At the r2SCAN+rVV10 level, CH6ClN2NaO2 in Pmn21 shows a switching energy barrier ΔE (upper limit) of 144 meV atom⁻¹, an upper limit on the depth of the polar energy well of 144 meV atom⁻¹, an upper bound on the theoretical polarization switching field of 277 MV/cm and a nonpolar reference energy per atom above the polar state of 144 meV atom⁻¹.
According to DFT-r2SCAN, Zr5Ti7O24 in Pc has a switching energy barrier ΔE (upper limit) of 122 meV atom⁻¹, an upper limit on the depth of the polar energy well of 122 meV atom⁻¹, an upper bound on the theoretical polarization switching field of 63.5 MV/cm and a nonpolar reference energy per atom above the polar state of 122 meV atom⁻¹.